Simulation summary

| Formula | Space group | Theory | Computed band gap [eV] |
|---|---|---|---|
| Ba<sub>3</sub>CaAu<sub>2</sub> | No. 12 | DFT-r2SCAN | 0.00 |